[DFT-LDA] Na2LaBiTe4 (space group P2/m), neutral Bi interstitial, 32-atom cell, from the pure elements (remark: doubtful: it includes the strain energy of another functional's geometry): E_f = 1.64 eV
[GGA-PBEsol] MnCo₂Al₄ (space group No. 166), neutral interstitial Al (Alᵢ), 42-atom supercell, elemental reference states: E_f = 0.68 eV
[HSE] InAl₃As₃Sb (space group No. 156), neutral As on the Sb site (AsSb), 32-atom supercell, elemental reference states: E_f = -0.74 eV
[r²SCAN] Ti₄CN₃ (space group No. 221), neutral Ti-site vacancy (VTi), Wyckoff position 1a at (0, 0, 0), Ti-rich limit: E_f = 3.35 eV
[r²SCAN] La₆Cu₂C (space group No. 14), neutral La-site vacancy (VLa), 4e site (0.12, 0.2, 0.44), under La-rich conditions: E_f = 1.88 eV
[vdW-DF-cx] La₂Rh₃Co₂B₄ (space group No. 69), neutral B on the Co site (BCo), 33-atom supercell, elemental reference states (remark: doubtful: it includes the strain energy of another functional's geometry): E_f = 1.71 eV
[r²SCAN+rVV10] Ge₂SeS (space group No. 26), neutral Se-site vacancy (VSe), Se-rich conditions: E_f = 2.37 eV
[r²SCAN] Y₃Ir₇B₂ (space group No. 12), neutral B-site vacancy (VB), 36-atom supercell, elemental reference states: E_f = 1.60 eV
[r²SCAN+rVV10] 3R-MoTe2 (space group R3m), neutral Te vacancy, site 3a at 0 0 0.25, Te-rich: E_f = 2.79 eV
[r²SCAN+D3(BJ)] BaIrAlO₆ (space group No. 149), neutral interstitial Ba (Baᵢ), 54-atom supercell, elemental reference states: E_f = -5.41 eV